Computed values

At the r²SCAN level, the (100) surface of NiAl3 (Pnma) (ending in Al over Ni) shows an electron work function of 4.30 eV.
At the AM05 level, NbFeSb (F-43m) shows a shear modulus of a randomly oriented polycrystal of 88.5 GPa, a polycrystalline Young's modulus E of 229 GPa, a Poisson's ratio (polycrystalline average) of 0.293, a c11 of 345 GPa, a c12 of 104 GPa and a c13 of 104 GPa.
At the r²SCAN level, Ir2VScSb2 (Pmn2_1) shows an enthalpy of formation of -0.80 eV per atom.
At the r²SCAN with HSE06 band edges level, Zr substituting for Sc in cesium scandium molybdate (P-3m1) (in the growth that favours it most) (remark: further charges may be stable) shows a defect formation energy with E_F halfway between the VBM and CBM of -0.81 eV.
At the r²SCAN level, Hf3NbZn2 (P4/mmm) shows an optical absorption per unit volume of a small spherical particle in water between 400 and 700 nm of 13 μm²/μm³ and an optical absorption per unit volume of a small spherical particle in water between 700 and 1350 nm of 6.0 μm²/μm³.
According to TASK, Mo2AlSb3 (P-4m2) (on the lattice of Nb2AlSb3) has a calculated energy gap of 0.00 eV.
At the HSE06 + SOC level, valence-band holes in Ag3PTe4 (Pmn2_1) shows a largest ratio of power factor to scattering time at 600 K of 16 ×10¹⁰ W/(m K² s) and a largest ratio of power factor to scattering time at 900 K of 24 ×10¹⁰ W/(m K² s).
At the r²SCAN level, Cu2ZnGa (Pmmn) shows a lightness (L*) of 79, a CIELAB a* of -5, a CIE b* of -7 and a C* value in CIELAB color space of 9.